First-principles data

VSnSb (Fddd) was studied in r²SCAN, where its cell volume V equals 973.0 Å³ and its number of formula units Z equals 16.